First-principles data

Compound; Space group; Case; Functional; Remark; Lowest optical phonon at the zone centre (negative if imaginary) [cm⁻¹]
Hf2PtTi3; R-3m, no. 166; -; DFT (PBEsol); -; 80.05
PtV4Zn; P4/mmm, no. 123; -; DFT (PBEsol); -; 58.94
ordered Pt3Si0.5Ge1.5; C2/m, no. 12; +0.8% uniaxial strain along [100]; r2SCAN meta-GGA; -; 45.74
Ag3Co4Ti; I4/mmm, no. 139; -; DFT (PBEsol); doubtful; 92.47
C2NbZr; R3m, no. 160; -; PET-OMat-S (machine-learned potential); -; 155.9
Cd2S3TeZn2; R3m, no. 160; -1% biaxial strain in the (0001) plane; SG4; -; 19.90
Br2HK; R-3m, no. 166; -; HSE06 hybrid DFT; -; 51.58
ordered InSe0.25S0.75; Cm, no. 8; -; r2SCAN+D3(BJ); -; 45.81